ScTiCu₄ZnGa (P4/mmm) | r2SCAN | cell volume V (Z = 1): 109.9 Å³